Simulation summary

DFT-HSE06 gives Li17N6H (P31m, trigonal) a cell volume V (Z = 1) of 203.0 Å³ and a volume per atom of 8.460 Å³.
DFT-PBEsol gives Hf8Cr (I4/mmm, tetragonal) a unit cell volume (18 atoms) of 364.9 Å³.
DFT (LDA) gives InAl4BP6 (Cm, monoclinic) a volume of the unit cell of 460.8 Å³ and a number of atoms in the cell of 24.
DFT-r2SCAN gives BaPbSeTe (R3m, rhombohedral) a cell volume (hexagonal axes, Z = 3) of 433.7 Å³.